compound & space group & method & remark & photon energy at which the direct absorption coefficient reaches 1 μm⁻¹ [eV] & calculated absorption onset relative to the band gap [eV] & photon energy at which the direct absorption coefficient reaches 10 μm⁻¹ [eV] & absorption coefficient at 589 nm from direct transitions [per μm] & theoretical maximum power conversion efficiency of a 0.5 μm thick solar cell from direct absorption [%] \\
\hline
Li2Pd(OH)6·2H2O & P21/c & r²SCAN+rVV10 shifted to the HSE06 gap & - & 4.24 & 0.13 & 4.76 & 0.00 & 0.0 \\
CuFeCrO4 & P4122 & r²SCAN+U shifted to the HSE06 gap & - & 3.65 & 0.51 & 4.81 & 0.00 & 1.0 \\
VF3 (vanadium(III) fluoride) & C2/c & r²SCAN+U shifted to the HSE06 gap & - & 3.02 & 0.13 & 3.14 & 0.00 & 4.4 \\
SrAl12O19 (strontium hexaaluminate) & P63/mmc & r²SCAN shifted to the HSE06 gap & - & 6.99 & 0.44 & 8.38 & 0.00 & 0.0 \\
RbTlMgCl4 & P21/m & r²SCAN+rVV10 shifted to the HSE06 gap & - & 4.88 & 0.03 & 5.64 & 0.00 & 0.0 \\
PrFeGe2O7 & P21/c & r²SCAN+U shifted to the HSE06 gap & 4f levels left out & 4.05 & 0.00 & 4.52 & 0.00 & 0.0 \\
BePuF5 & C2/c & r²SCAN shifted to the HSE06 gap & - & 3.87 & 0.01 & 6.84 & 0.00 & 0.1 \\
KIO3 (potassium iodate) & R3 & r²SCAN shifted to the HSE06 gap & - & 4.13 & 0.00 & 4.55 & 0.00 & 0.0 \\
Rb3LaY2S6 & C2/m & r²SCAN+rVV10 shifted to the HSE06 gap & - & 3.78 & 0.45 & 3.92 & 0.00 & 0.4 \\
BaSr2Eu2Cl10 & I4/mmm & r²SCAN+rVV10 shifted to the HSE06 gap & - & 3.81 & 0.16 & 4.66 & 0.00 & 0.2 \\
KTlSeO3 & P-3m1 & r²SCAN shifted to the HSE06 gap & - & 4.20 & 0.04 & 4.93 & 0.00 & 0.0 \\
K3NdAc2Se6 & C2/m & r²SCAN+rVV10 shifted to the HSE06 gap & 4f levels left out & 3.37 & 0.33 & 3.51 & 0.00 & 1.9 \\
K2LaAcO4 & P2/m & r²SCAN shifted to the HSE06 gap & - & 5.09 & 0.28 & 5.55 & 0.00 & 0.0 \\
MnSnF4 & C2 & r²SCAN+U+rVV10 shifted to the HSE06 gap & - & 4.72 & 0.18 & 5.00 & 0.00 & 0.0 \\
CsSb(AsO4)2 & P-3 & r²SCAN shifted to the HSE06 gap & - & 4.93 & 0.50 & 5.55 & 0.00 & 0.0 \\
C32H24N2O8Rh2 & C2/m & r²SCAN+rVV10 shifted to the HSE06 gap & - & 2.89 & 0.00 & 2.89 & 0.00 & 5.2 \\